Calculated properties

Within r2SCAN, Mn₂VTi₃C (Fd3̄m, cubic) (ISPIN = 1) is found to have a volume per atom of 13 Å³/atom.
Within r2SCAN+rVV10 with HSE06 band edges, substitutional F on the Te site in NaKTe (Pnma, orthorhombic) (at the allowed chemical potentials that minimize its formation energy) is found to have an E_form (E_F at midgap) of 0.67 eV.
double perovskite CaBa₂TeO₆ was studied in r2SCAN, where its highest pure quadrupole resonance frequency of oxygen equals 1.78 MHz.
Au2Zn2Al (Pmmn) was studied in r2SCAN, where its interband imaginary permittivity ε″ at 3 eV equals 9.5 and its interband imaginary permittivity ε″ at 5 eV equals 3.8.